First-principles data

Ruddlesden-Popper Zr2Ba3S7 (I4/mmm)
functional: r2SCAN+rVV10 shifted to the HSE06 gap
refractive index n (λ → ∞): 2.63
electronic dielectric constant: 6.92
refractive index at 589 nm: 3.07
Δn (long-wavelength limit): 0.013
birefringence (λ = 589 nm): 0.075
direct optical absorption onset E_onset at 1 μm⁻¹: 1.65 eV

IrNaCs2H6 (P-3m1)
functional: r2SCAN shifted to the HSE06 gap
refractive index n (λ → ∞): 1.74
electronic dielectric constant: 3.03
refractive index at 589 nm: 1.78
Δn (long-wavelength limit): 0.014
birefringence (λ = 589 nm): 0.015
ν_d: 25

MgV4O20P4 (P-1)
functional: r2SCAN+U shifted to the HSE06 gap
refractive index n (λ → ∞): 2.13
electronic dielectric constant: 4.53
refractive index at 589 nm: 2.26
Δn (long-wavelength limit): 0.241
birefringence (λ = 589 nm): 0.286
direct optical absorption onset E_onset at 1 μm⁻¹: 2.60 eV

C12H28N6NiO6 (P-1)
functional: r2SCAN+rVV10 shifted to the HSE06 gap
refractive index n (λ → ∞): 1.63
electronic dielectric constant: 2.67
refractive index at 589 nm: 1.65
Δn (long-wavelength limit): 0.081
birefringence (λ = 589 nm): 0.085
ν_d: 48

V4Y3SmO16 (C222)
functional: r2SCAN shifted to the HSE06 gap
refractive index n (λ → ∞): 2.02
electronic dielectric constant: 4.09
refractive index at 589 nm: 2.07
Δn (long-wavelength limit): 0.167
birefringence (λ = 589 nm): 0.181
ν_d: 28

Tl2MnCl4 (P21/m)
functional: r2SCAN+U+rVV10 shifted to the HSE06 gap
refractive index n (λ → ∞): 1.94
electronic dielectric constant: 3.77
refractive index at 589 nm: 2.00
Δn (long-wavelength limit): 0.073
birefringence (λ = 589 nm): 0.082
ν_d: 24

NaFr2SbCl6 (Fm-3m)
functional: r2SCAN+rVV10 shifted to the HSE06 gap
refractive index n (λ → ∞): 1.87
electronic dielectric constant: 3.51
refractive index at 589 nm: 1.93
ν_d: 20
direct optical absorption onset E_onset at 1 μm⁻¹: 4.08 eV
calculated absorption onset relative to the band gap: 0.19 eV

nitronium hexafluoroantimonate (Cmmm)
functional: r2SCAN+rVV10 shifted to the HSE06 gap
refractive index n (λ → ∞): 1.50
electronic dielectric constant: 2.25
refractive index at 589 nm: 1.51
Δn (long-wavelength limit): 0.242
birefringence (λ = 589 nm): 0.254
ν_d: 66

SnCaI4 (C2/m)
functional: r2SCAN+rVV10 shifted to the HSE06 gap
refractive index n (λ → ∞): 2.29
electronic dielectric constant: 5.25
refractive index at 589 nm: 2.46
Δn (long-wavelength limit): 0.065
birefringence (λ = 589 nm): 0.095
ν_d: 9.4

Cs3KAu6S5 (P31m)
functional: r2SCAN+rVV10 shifted to the HSE06 gap
refractive index n (λ → ∞): 2.20
electronic dielectric constant: 4.83
refractive index at 589 nm: 2.31
Δn (long-wavelength limit): 0.198
birefringence (λ = 589 nm): 0.237
ν_d: 14

indium(III) oxide (Pnma)
functional: r2SCAN shifted to the HSE06 gap
refractive index n (λ → ∞): 2.21
electronic dielectric constant: 4.88
refractive index at 589 nm: 2.41
Δn (long-wavelength limit): 0.027
birefringence (λ = 589 nm): 0.080
direct optical absorption onset E_onset at 1 μm⁻¹: 1.92 eV
experimental value: In2O3 (Ia-3): refractive index 1.95 (at 1250 nm), electronic permittivity 4.5

AgCuPO4 (I-4)
functional: r2SCAN shifted to the HSE06 gap
refractive index n (λ → ∞): 2.02
electronic dielectric constant: 4.08
refractive index at 589 nm: 2.27
Δn (long-wavelength limit): 0.168
birefringence (λ = 589 nm): 0.297
direct optical absorption onset E_onset at 1 μm⁻¹: 2.72 eV

BaAlF5 (C2/c)
functional: r2SCAN shifted to the HSE06 gap
refractive index n (λ → ∞): 1.45
electronic dielectric constant: 2.12
refractive index at 589 nm: 1.46
Δn (long-wavelength limit): 0.027
birefringence (λ = 589 nm): 0.028
ν_d: 110

YCl4 (C2/m)
functional: r2SCAN+rVV10 shifted to the HSE06 gap
refractive index n (λ → ∞): 1.63
electronic dielectric constant: 2.66
refractive index at 589 nm: 1.65
Δn (long-wavelength limit): 0.103
birefringence (λ = 589 nm): 0.111
ν_d: 40

WMgSr2N4 (Pmmn)
functional: r2SCAN shifted to the HSE06 gap
refractive index n (λ → ∞): 2.26
electronic dielectric constant: 5.12
refractive index at 589 nm: 2.36
Δn (long-wavelength limit): 0.046
birefringence (λ = 589 nm): 0.058
direct optical absorption onset E_onset at 1 μm⁻¹: 2.89 eV

ordered PbTe0.5S0.5 (R-3m)
functional: r2SCAN+rVV10 shifted to the HSE06 gap
refractive index n (λ → ∞): 4.18
electronic dielectric constant: 17.5
refractive index at 589 nm: 6.02
Δn (long-wavelength limit): 0.034
birefringence (λ = 589 nm): 0.429
direct optical absorption onset E_onset at 1 μm⁻¹: 1.24 eV